compound	space group	functional	calculated energy band gap [eV]
Pb2F2ClBr	P4mm	MS2	3.2
Sr2La2Cr3MoO12	C2/m	hybrid DFT (HSE06)	1.4
rhombohedral KNbO3	-	LAK	3.1
InAl5P4As2	P3m1	DFT-PBEsol	0.5